ferroelectric LN, Nb on the Li site / HSE06 / (4+/3+) charge transition level above the VBM 3.75 eV / (4+/3+) charge transition level below the CBM 1.37 eV / (3+/2+) charge transition level above the VBM 3.83 eV / (3+/2+) charge transition level below the CBM 1.29 eV